Calculated properties

amorphous Co0.81Hf0.1Ta0.09 alloy by DFT (r2SCAN) (remark: a learned potential made the glass; some cells are partly ordered) -> vibrational entropy at 300 K 3.85 k_B per atom, phonon zero-point energy 33.5 meV atom⁻¹
amorphous Ni80Al14P6 by DFT (r2SCAN) (remark: a learned potential made the glass; some cells are partly ordered) -> vibrational entropy at 300 K 3.46 k_B per atom, phonon zero-point energy 39.6 meV atom⁻¹
amorphous silicon barium yttrium oxynitride (Si0.7Ba0.2Y0.1O1.361N0.259) by r2SCAN+rVV10 (remark: a learned potential made the glass) -> vibrational entropy at 300 K 2.06 k_B per atom, phonon zero-point energy 91.4 meV atom⁻¹
amorphous Hf74Y15Si11 oxide by r2SCAN+rVV10 (remark: a learned potential made the glass) -> vibrational entropy at 300 K 2.38 k_B per atom, phonon zero-point energy 70.6 meV atom⁻¹
a-Se0.43Te0.22Sb0.19Ge0.16 by r2SCAN+rVV10 (remark: a learned potential made the glass) -> vibrational entropy at 300 K 5.34 k_B per atom, phonon zero-point energy 23.2 meV atom⁻¹
a-W0.72Y0.15N0.13 by DFT (r2SCAN) (remark: a learned potential made the glass; the alloy has partly unmixed) -> vibrational entropy at 300 K 4.16 k_B per atom, phonon zero-point energy 33.6 meV atom⁻¹
amorphous aluminum magnesium oxynitride (Al0.8Mg0.2O1.219N0.121) by r2SCAN+rVV10 (remark: a learned potential made the glass) -> vibrational entropy at 300 K 1.65 k_B per atom, phonon zero-point energy 88.6 meV atom⁻¹
a-Hf0.67Zr0.25Al0.08O1.96 by r2SCAN+rVV10 (remark: a learned potential made the glass) -> vibrational entropy at 300 K 2.33 k_B per atom, phonon zero-point energy 69.3 meV atom⁻¹
a-Mo0.58N0.24Si0.12B0.06 by DFT (r2SCAN) (remark: a learned potential made the glass) -> vibrational entropy at 300 K 2.79 k_B per atom, phonon zero-point energy 56.5 meV atom⁻¹
amorphous Fe0.62B0.26Si0.12 alloy by DFT (r2SCAN) (remark: a learned potential made the glass) -> vibrational entropy at 300 K 2.73 k_B per atom, phonon zero-point energy 55.7 meV atom⁻¹
a-Se0.55Te0.23Ge0.22 by r2SCAN+rVV10 (remark: a learned potential made the glass) -> vibrational entropy at 300 K 5.16 k_B per atom, phonon zero-point energy 25.5 meV atom⁻¹
a-SiC (atomic ratio Si:C = 50:50, density 2.539 g/cm³) by r2SCAN+rVV10 (remark: a learned potential made the glass; the glass is under strong stress) -> vibrational entropy at 300 K 1.37 k_B per atom, phonon zero-point energy 95.4 meV atom⁻¹
amorphous Si64N18C10H8 at 2.535 g/cm³ by r2SCAN+rVV10 (remark: a learned potential made the glass) -> vibrational entropy at 300 K 1.68 k_B per atom, phonon zero-point energy 95.6 meV atom⁻¹
a-Te0.5Ge0.44Se0.06 by r2SCAN+rVV10 (remark: a learned potential made the glass) -> vibrational entropy at 300 K 5.46 k_B per atom, phonon zero-point energy 21.2 meV atom⁻¹
a-SiC (atomic ratio Si:C = 30:70, density 2.770 g/cm³) by r2SCAN+rVV10 (remark: a learned potential made the glass) -> vibrational entropy at 300 K 1.074 k_B per atom, phonon zero-point energy 123 meV atom⁻¹
melt-quenched amorphous Hf₁₈Si₉La₇.₆O₆₅.₄ by r2SCAN+rVV10 (remark: a learned potential made the glass) -> vibrational entropy at 300 K 2.39 k_B per atom, phonon zero-point energy 73.8 meV atom⁻¹